Calculations on the (Mg_Hf + Y_Zr) complex in ordered Hf0.5Zr0.5O2 [No. 7] (ordered alloy phase) with PBE0 (remark: the host may rearrange around Mg_Hf–Y_Zr(0)) yield a transition level above valence band (0/-1) of 1.55 eV.

Calculations on a V_O center in Te2O5 (tellurium pentoxide) [No. 4] (on the 2a site, fractional coordinates 0.17, 0.58, 0.79) with r²SCAN with HSE06 band edges (remark: further charges may be stable) yield a transition level above valence band (+2/0) of 1.32 eV, a transition level below conduction band (+2/0) of 1.84 eV, a transition level above valence band (0/-1) of 2.41 eV, a transition level below conduction band (0/-1) of 0.75 eV, a transition level above valence band (-1/-2) of 3.15 eV and a transition level below conduction band (-1/-2) of 0.02 eV.

With DFT-r2SCAN, we obtain for the (Nb_Hf + Y_Hf) complex in m-hafnium dioxide a transition level above valence band (0/-1) of 3.40 eV and a transition level above valence band (-1/-2) of 4.00 eV.

Calculations on a S_Al center in chalcopyrite silver aluminum disulfide with r²SCAN with HSE06 band edges yield a transition level above valence band (0/-1) of 1.43 eV and a transition level below conduction band (0/-1) of 1.72 eV.

Calculations on the (C_N + V_N) complex in β-trisilicon tetranitride with PBE0 (remark: C_N–v_N(-4) may not be converged; at or just beyond a band edge in HSE06) yield a transition level above valence band (-3/-4) of 6.30 eV and a transition level below conduction band (-3/-4) of 0.24 eV.

With DFT-HSE06, we obtain for a V_Sr center in GaN3Sr3 [No. 176] a transition level above valence band (+3/+2) of 0.09 eV and a transition level below conduction band (+3/+2) of 1.33 eV.

Calculations on a V_N center in AlCa3N3 [No. 14] (4e Wyckoff site, (x, y, z) = (0.34, 0.07, 0.68)) with DD-RSH-CAM yield a transition level above valence band (0/-1) of 3.83 eV and a transition level below conduction band (0/-1) of 0.21 eV.

Calculations on a Ru_In center in In2O3 glass (arithmetic mean over sites) with DFT-HSE06 (remark: this method failed its lab check; a learned potential made the glass; often metastable) yield a transition level above valence band (+1/0) of 2.62 eV and a transition level below conduction band (+1/0) of -0.50 eV.

Calculations on Br on O's site in amorphous Si4O5N2 (mean over sites) with DFT-r2SCAN (remark: the same calculation in HSE06 failed its lab check in oxides; a learned potential made the glass) yield a transition level above valence band (+1/0) of 2.04 eV, a transition level above valence band (0/-1) of 1.55 eV and a transition level above valence band (+1/-1) of 1.80 eV.

Calculations on the (Si_Zr + F_i) complex in monoclinic zirconium oxide [No. 14] with DFT-HSE06 (remark: Si_Zr–F_i(+1) can rearrange into a lower defect; Si_Zr–F_i can rearrange into a lower defect; the host may rearrange around Si_Zr–F_i(+1); the host may rearrange around Si_Zr–F_i(+2)) yield a transition level above valence band (+2/+1) of 0.43 eV and a transition level below conduction band (+2/+1) of 4.78 eV.

Calculations on Ce on Ca's site in CaAl2SiO6 [Cc] with r²SCAN with HSE06 band edges (remark: further charges may be stable) yield a transition level above valence band (+2/+1) of 2.20 eV, a transition level below conduction band (+2/+1) of 4.45 eV, a transition level above valence band (+1/0) of 5.75 eV and a transition level below conduction band (+1/0) of 0.90 eV.

With r²SCAN with HSE06 band edges, we obtain for a N_Sb center in Ir3MgSb3Ta2 [No. 9] (on the 4a site, fractional coordinates 0.27, 0.42, 0.75) (remark: further charges may be stable) a transition level above valence band (0/-1) of 0.12 eV and a transition level below conduction band (0/-1) of 1.41 eV.

With r²SCAN with HSE06 band edges, we obtain for a Cl_O center in MgO10P2Ti2 [No. 14] (4e Wyckoff site, (x, y, z) = (0.23, 0.16, 1.0)) (remark: further charges may be stable) a transition level above valence band (+1/0) of 3.68 eV and a transition level below conduction band (+1/0) of 1.39 eV.

With r²SCAN with HSE06 band edges, we obtain for a Ca_La center in bixbyite lanthanum(III) oxide (24d site (0.28, 0, 0.25)) (remark: further charges may be stable) a transition level above valence band (+1/-1) of 0.88 eV and a transition level below conduction band (+1/-1) of 4.04 eV.

Calculations on a C_Sb center in Al2Cs3Sb3 [No. 11] (2e Wyckoff site, (x, y, z) = (0.32, 0.25, 0.46)) with DFT-HSE06 yield a transition level above valence band (+1/-1) of 0.52 eV and a transition level below conduction band (+1/-1) of 0.74 eV.

With DD-RSH-CAM, we obtain for an O_i center in Cd2H2O6S [No. 15] a transition level above valence band (+2/+1) of 1.26 eV, a transition level below conduction band (+2/+1) of 5.65 eV, a transition level above valence band (+1/0) of 2.77 eV, a transition level below conduction band (+1/0) of 4.15 eV, a transition level above valence band (0/-2) of 5.23 eV and a transition level below conduction band (0/-2) of 1.68 eV.